Simulation summary

Q: What does spin-polarised G0W0 from HSE06 give for rhombohedral ZnMnTi2O6 in R3, no. 146?
A: The HSE06+G0W0 offset of the lowest empty d level above the conduction band minimum is 0.00 eV.